{"formula": "Sr2HfO4", "sg": "#55", "xc": "DFT (r2SCAN)", "calculated E_g [eV]": 3.96}
{"formula": "ZrFexCo1−xSi (x = 0.25)", "sg": "#62", "case": "randomly substituted solid solution", "xc": "DFT (r2SCAN)", "E_form [eV per atom]": -0.77}
{"formula": "BaAg6Sn6", "sg": "Immm", "xc": "DFT (r2SCAN)", "calculated E_g [eV]": 0.00}
{"formula": "GaAlS2Se", "sg": "#8", "case": "+1% biaxial strain in (100), no Poisson relaxation", "xc": "rVV10", "minimum optical phonon frequency ω_min at the Γ point (imaginary modes negative) [cm-1]": 87.59}